At the the RPA on formation and cohesion (on PBEsol's orbitals) level, orthorhombic Ti2NiP2 (Pmn21, no. 31) (remark: from hcp Ti) shows an energy of formation from the elements within the RPA of -1.08 eV per atom.